Calculated properties

Q: What does r2SCAN meta-GGA give for NbSr6O8 in Fm-3m?
A: The formation energy per atom is -2.96 eV atom⁻¹.